compound & symmetry & functional & remark & result \\
\hline
CdZnS$_{2}$ & P3m1 & PBEsol & - & cell volume V 87.70 Å³; number of formula units Z 1 \\
RbCuTe & P4/nmm & PBE & - & unit cell volume (Z = 2) 181.7 Å³ \\
MnAl$_{2}$Te$_{4}$ & I$\bar{4}$2m & r2SCAN & - & unit-cell volume (Z = 2) 447.0 Å³; volume per atom 31.93 Å³ \\
AlTi$_{7}$N$_{8}$ & Fm$\bar{3}$m & PBEsol & - & unit cell volume 588.2 Å³; number of formula units Z 4 \\
BaMgCdPAs & Cmc2$_{1}$ & PBEsol & - & cell volume V (Z = 4) 490.4 Å³ \\
hafnium titanate & P2$_{1}$2$_{1}$2 & PET-OMAD-S+D3(BJ) (machine-learned potential) & - & volume of the conventional unit cell 131.0 Å³; number of atoms in the cell 12 \\
ScPt$_{2}$Al$_{3}$ & P6/mmm & PET-OMAD-S (machine-learned potential) & - & unit cell volume (6 atoms) 98.30 Å³ \\
SrAg2Tl & Pmma & r2SCAN & - & unit-cell volume 204.2 Å³; number of atoms in the cell 8; volume per atom 25.53 Å³ \\
HfZr$_{3}$Ti$_{3}$Sn & P3m1 & SOGGA & - & unit-cell volume (Z = 2) 315.7 Å³; volume per atom 19.73 Å³ \\
Mg$_{3}$RuGa$_{3}$Ge$_{2}$ & P$\bar{6}$2m & r2SCAN+SOC & - & cell volume 154.8 Å³; number of atoms in the cell 9 \\
YMnGa$_{3}$ & P4/mmm & PBE & - & cell volume (15 atoms) 269.4 Å³; volume per atom 17.96 Å³ \\
W$_{3}$C$_{2}$ & Cmcm & HISS & - & unit cell volume 223.3 Å³; number of formula units Z 4 \\
Cs$_{2}$AgAu$_{2}$ & Cmce & r2SCAN+rVV10 & - & unit cell volume (20 atoms) 625.8 Å³ \\
LaAuTe$_{2}$ & Pc & HSE06 & - & unit cell volume 307.3 Å³; number of atoms in the cell 8 \\
BaSrRhGe & R3m & PET-MAD-S 1.6 (machine-learned potential) & - & cell volume V (hexagonal axes) 412.2 Å³; number of atoms in the cell 12 \\
Rb$_{2}$ZnSnSe$_{4}$ & I$\bar{4}$2m & r2SCAN & - & volume of the unit cell (Z = 2) 475.4 Å³ \\
Ba$_{2}$HfFeO$_{6}$ & Fm$\bar{3}$m & r2SCAN & doubtful & unit-cell volume (40 atoms) 530.9 Å³ \\
InAlN$_{2}$ & P$\bar{4}$m2 & PET-OMAD-S+D3(BJ) (machine-learned potential) & - & cell volume (4 atoms) 50.25 Å³ \\
SrCa2V2O8 & R-3m & PBE+U & - & unit-cell volume (hexagonal axes, Z = 3) 532.7 Å³ \\
AgCd$_{2}$AlSe$_{4}$ & Fmm2 & PET-MAD-S 1.6 (machine-learned potential) & - & cell volume (32 atoms) 852.4 Å³ \\
Li$_{2}$ZnAsS$_{4}$ & I$\bar{4}$2m & HSE06 & - & unit-cell volume 330.0 Å³; number of atoms in the cell 16 \\
C15 CaAl$_{2}$ & Fd$\bar{3}$m & PBEsol & - & cell volume (24 atoms) 499.2 Å³ \\
NbMo4 & Fmmm & PET-MAD-S 1.6 (machine-learned potential) & - & unit cell volume (20 atoms) 323.8 Å³ \\
Ti4W3IrSi8 & Pm & PET-MAD-S 1.6 (machine-learned potential) & doubtful: it relaxed to a cell whose proportions differ from the given one's by over 8% & unit cell volume (16 atoms) 228.0 Å³; volume per atom 14.25 Å³ \\